Cd2Cu (Fm-3m) by DFT-r2SCAN → unit-cell parameter a 6.213 Å, density 7.988 g cm⁻³, mean NN distance 2.690 Å, average distance from Cu to its 8 nearest neighbors 2.690 Å